Simulation summary

Formula & Space group & Theory & Result \\
\hline
ZrRu$_{5}$Ga$_{4}$ & P4/mmm & r²SCAN & interband ε2 (3 eV) 16; interband ε2 (5 eV) 8.9 \\
AlB2-type DyGa$_{2}$ & - & r²SCAN & interband ε2 (0.5 eV) 9.5; interband ε2 (0.75 eV) 8.4; interband ε2 (1 eV) 7.0; interband ε2 (1.25 eV) 10; interband ε2 (1.5 eV) 16; interband ε2 (2 eV) 13 \\